Within HSE06, Mg$_{5}$O$_{9}$Te$_{2}$ [R32, No. 155] is found to have a calculated direct gap E$_{g}$^dir of 3.94 eV.